First-principles data

Li2GeSiSe4 [Pmn21] by DFT-r2SCAN => electron density-of-states effective mass 0.59 m_0, conduction band effective density of states Nc at 300 K 1.1e+19 cm⁻³, gap to the next-higher conduction band 0.20 eV, mh* 0.39 m_0, density of states effective mass of holes 2.0 m_0, Nv at 300 K 7.2e+19 cm⁻³
triclinic C15H14Cl2 [P-1, #2] by r2SCAN+rVV10 => electron density-of-states effective mass 6.6 m_0, conduction band effective density of states Nc at 300 K 4.2e+20 cm⁻³, gap to the next-higher conduction band 0.01 eV, mh* 13 m_0, density of states effective mass of holes 14 m_0, Nv at 300 K 1.3e+21 cm⁻³